First-principles data

rhombohedral Fe₁₂GaSi₃ in R3̄m by DFT (r2SCAN) => ε_misfit on Si(111) (best match with symmetry retained) 3.9 %, minimal coincident interface area (MCIA) with Si(111) at 2% tolerance 167 Å², misfit strain for the best simple symmetry-preserving match to Si(111) 3.9 %, epitaxial strain on Si(111) (best simple match) 3.9 %